{"compound": "melt-quenched amorphous O0.6364La0.1818Hf0.1818", "system": "H in an interstitial position, average over sites, Fermi level at the valence band maximum, referenced to the H2 molecule", "method": "DFT-r2SCAN", "remark": "the same calculation in HSE06 failed its lab check; a learned potential made the glass", "formation energy of the defect with charge +1 [eV]": -2.36, "formation energy of the defect with charge 0 [eV]": 1.43, "formation energy of the defect with charge -1 [eV]": 3.26}
{"compound": "melt-quenched amorphous O0.4545Si0.3636N0.1818", "system": "Cl incorporated on the O site, mean across sites, Fermi energy at the valence band edge, with molecular Cl2 and molecular O2 as reference states", "method": "DFT-HSE06", "remark": "this method failed its lab check in oxides; a learned potential made the glass; HSE06 spreads holes too much in silica", "formation energy of the defect with charge +1 [eV]": 2.15}
{"compound": "melt-quenched amorphous O0.6La0.2Al0.2", "system": "antisite Al on the La site, averaged over sites, Fermi level at the valence band maximum, referenced to fcc Al and double-hcp La", "method": "DFT-r2SCAN", "remark": "the same calculation in HSE06 failed its lab check; a learned potential made the glass", "formation energy of the defect with charge +1 [eV]": 2.17, "formation energy of the defect with charge 0 [eV]": 2.39, "formation energy of the defect with charge -1 [eV]": 6.46}
{"compound": "melt-quenched amorphous N-Si (42.9 at.% Si, balance N)", "system": "Na incorporated on the Si site, site-averaged, E_F at the VBM, referenced to bcc Na and elemental Si", "method": "DFT-r2SCAN", "remark": "the same calculation in HSE06 failed its lab check in oxides; a learned potential made the glass", "formation energy of the defect with charge -1 [eV]": 7.29, "formation energy of the defect with charge -2 [eV]": 8.60, "formation energy of the defect with charge -3 [eV]": 10.28}
{"compound": "amorphous Si2N2O", "system": "Sn on Si's site, mean over sites, Fermi level at the valence band's top, against grey Sn and Si", "method": "DFT-r2SCAN", "remark": "the same calculation in HSE06 failed its lab check in oxides; a learned potential made the glass", "formation energy of the defect with charge +1 [eV]": 3.88, "formation energy of the defect with charge 0 [eV]": 3.80, "formation energy of the defect with charge -1 [eV]": 6.33, "formation energy of the defect with charge -2 [eV]": 8.71}
{"compound": "amorphous Ga2O3", "system": "F on O's site, mean over sites, Fermi level at the valence band's top, against F2 molecules and O2 molecules", "method": "DFT-r2SCAN", "remark": "the same calculation in HSE06 failed its lab check; a learned potential made the glass", "formation energy of the defect with charge +1 [eV]": -2.45, "formation energy of the defect with charge -1 [eV]": 3.82}
{"compound": "amorphous Ta2O5", "system": "interstitial Ti, mean over sites, Fermi level at the valence band's top, against ω-Ti", "method": "DFT-r2SCAN", "remark": "the same calculation in HSE06 failed its lab check; a learned potential made the glass", "formation energy of the defect with charge +4 [eV]": -12.34, "formation energy of the defect with charge +3 [eV]": -9.87, "formation energy of the defect with charge +2 [eV]": -6.88, "formation energy of the defect with charge +1 [eV]": -3.62, "formation energy of the defect with charge 0 [eV]": 0.04}
{"compound": "fluorite-type strontium fluoride", "system": "fluorine Frenkel pair", "method": "RPA+ on r2SCAN's orbitals", "formation energy for well-separated, fully charged defects [eV]": 2.36}
{"compound": "melt-quenched amorphous O0.6Al0.4", "system": "Cl incorporated on the O site, mean across sites, Fermi energy at the valence band edge, with molecular Cl2 and molecular O2 as reference states", "method": "DFT-HSE06", "remark": "this method failed its lab check; a learned potential made the glass; the carrier often lies away from the defect", "formation energy of the defect with charge 0 [eV]": 5.53, "formation energy of the defect with charge -1 [eV]": 10.00}
{"compound": "melt-quenched amorphous O0.625Al0.25Hf0.125", "system": "B incorporated on the Al site, site-averaged, E_F at the VBM, referenced to α-rhombohedral B and fcc Al", "method": "DFT-r2SCAN", "remark": "the same calculation in HSE06 failed its lab check; a learned potential made the glass", "formation energy of the defect with charge +1 [eV]": 1.82, "formation energy of the defect with charge 0 [eV]": 1.93, "formation energy of the defect with charge -1 [eV]": 6.28}
{"compound": "amorphous MgAl2O4", "system": "interstitial H, mean over sites, Fermi level at the valence band's top, against H2 molecules", "method": "DFT-r2SCAN", "remark": "the same calculation in HSE06 failed its lab check; a learned potential made the glass", "formation energy of the defect with charge +1 [eV]": -2.33, "formation energy of the defect with charge 0 [eV]": 1.87, "formation energy of the defect with charge -1 [eV]": 3.44}
{"compound": "melt-quenched amorphous O0.6667Sn0.3333", "system": "H incorporated on the O site, mean across sites, Fermi energy at the valence band edge, with molecular H2 and molecular O2 as reference states", "method": "DFT-HSE06", "remark": "this method failed its lab check; a learned potential made the glass; only 2 of 6 sites gave a value; the carrier often lies away from the defect", "formation energy of the defect with charge -1 [eV]": 6.16}